Computed values

Task: estimate the DFT-r2SCAN result for rhombohedral intermetallic Mg4Ni3Pd (#166).
Answer: energy above the hull (EAH) 64 meV/atom, atomisation energy per atom 3.35 eV atom⁻¹, DOS(EF) 0.31 per eV per atom, Sommerfeld parameter γ from the bare DOS at EF 5.92 mJ/(mol K²) and mass density 5.53 g/cm³

Q: What does PBEsol+DMFT give for rhombohedral Zr4NbC3N2 (#166)?
A: The electronic specific heat coefficient Cel/T is 5.78 mJ/(mol K²).

Task: estimate the r²SCAN+rVV10 result for tetragonal Ba2Ca2SbAsO (#107).
Answer: heat capacity Cv at 50 K 66.5 J/(mol K), heat capacity Cv at 100 K 120.4 J/(mol K), heat capacity Cv at 200 K 155.4 J/(mol K), heat capacity Cv at 298 K 165.2 J/(mol K), heat capacity Cv at 600 K 172.2 J/(mol K) and heat capacity Cv at 1000 K 173.6 J/(mol K)

Task: estimate the DFT-r2SCAN result for rhombohedral intermetallic VWCrRh9 (#160).
Answer: energy above the hull (EAH) 17 meV/atom, atomisation energy per atom 5.70 eV atom⁻¹, DOS(EF) 0.71 per eV per atom, Sommerfeld parameter γ from the bare DOS at EF 20.2 mJ/(mol K²), mass density 12.24 g/cm³ and formation enthalpy with spin-orbit coupling -0.268 eV atom⁻¹

Q: What does DFT-r2SCAN give for rhombohedral zinc scandium gallium oxide (ZnScGaO4) (#160)?
A: The heat capacity Cv at 50 K is 16.1 J/(mol K), the heat capacity Cv at 100 K is 49.7 J/(mol K), the heat capacity Cv at 200 K is 104.3 J/(mol K), the heat capacity Cv at 298 K is 133.7 J/(mol K), the heat capacity Cv at 600 K is 162.4 J/(mol K) and the heat capacity Cv at 1000 K is 170.1 J/(mol K).

Task: estimate the PBEsol+DMFT result for rhombohedral gold vanadium sulfide (AuVS2) (#166).
Answer: electronic specific heat coefficient Cel/T 7.576 mJ/(mol K²)

Q: What does r²SCAN+rVV10 give for non-crystalline Ge0.46As0.11Se0.31S0.12 (remark: a learned potential made the glass)?
A: The phonon contribution to the entropy at 300 K is 4.49 k_B per atom and the zero-point vibrational energy (ZPVE) is 29.8 meV/atom.

Q: What does PET-OMAD-S (machine-learned potential) give for tetragonal intermetallic NbWMo2 (#123)?
A: The entropy at 298.15 K is 119.36 J/(mol K).

Task: estimate the DFT-r2SCAN result for tetragonal intermetallic RuRh2Au (#123).
Answer: energy above the hull (EAH) 78 meV/atom, atomisation energy per atom 5.08 eV atom⁻¹, DOS(EF) 0.87 per eV per atom, Sommerfeld parameter γ from the bare DOS at EF 8.20 mJ/(mol K²), mass density 14.33 g/cm³ and formation enthalpy with spin-orbit coupling 0.063 eV atom⁻¹

Q: What does DFT-r2SCAN give for MgAg3ZnAl (Cmcm)?
A: The energy above the hull (EAH) is 33 meV/atom, the atomisation energy per atom is 2.65 eV atom⁻¹, the DOS(EF) is 0.26 per eV per atom, the Sommerfeld parameter γ from the bare DOS at EF is 3.60 mJ/(mol K²) and the mass density is 7.36 g/cm³.

Q: What does DFT-r2SCAN give for monoclinic intermetallic Sr2Ca8Mg (#12)?
A: The energy above the hull (EAH) is 46 meV/atom, the atomisation energy per atom is 1.97 eV atom⁻¹, the DOS(EF) is 0.87 per eV per atom, the Sommerfeld parameter γ from the bare DOS at EF is 22.4 mJ/(mol K²) and the mass density is 1.82 g/cm³.

Task: estimate the r²SCAN+U result for MnP2O8 (C2/c).
Answer: 50 K vibrational entropy 8 J/(mol K), 100 K vibrational entropy 32 J/(mol K), 200 K vibrational entropy 95 J/(mol K), 298 K vibrational entropy 153 J/(mol K), 600 K vibrational entropy 296 J/(mol K) and 1000 K vibrational entropy 422 J/(mol K)

Q: What does PBEsol+DMFT give for the (10-10) facet of trigonal intermetallic CoAg2Cu3 (#164) (4.6-Å-thick slab)?
A: The electronic specific heat coefficient Cel/T is 49.356 mJ/(mol K²).

Task: estimate the DFT-r2SCAN result for monoclinic intermetallic Cu2Ag7 (#12).
Answer: energy above the hull (EAH) 52 meV/atom, atomisation energy per atom 3.05 eV atom⁻¹, DOS(EF) 0.26 per eV per atom, Sommerfeld parameter γ from the bare DOS at EF 5.58 mJ/(mol K²) and mass density 10.17 g/cm³

Task: estimate the DFT-r2SCAN result for tetragonal manganese iridium gallium boride (Mn2Ir5GaB2) (#127).
Answer: energy above the hull (EAH) 0.0 meV/atom, atomisation energy per atom 6.22 eV atom⁻¹, DOS(EF) 0.23 per eV per atom, Sommerfeld parameter γ from the bare DOS at EF 5.4 mJ/(mol K²), mass density 15.15 g/cm³ and formation enthalpy with spin-orbit coupling -0.466 eV atom⁻¹

Q: What does DFT-r2SCAN give for monoclinic intermetallic Ag2Au8In3 (#12)?
A: The energy above the hull (EAH) is 74 meV/atom, the atomisation energy per atom is 3.19 eV atom⁻¹, the DOS(EF) is 0.33 per eV per atom, the Sommerfeld parameter γ from the bare DOS at EF is 10.1 mJ/(mol K²), the mass density is 14.24 g/cm³ and the formation enthalpy with spin-orbit coupling is -0.084 eV atom⁻¹.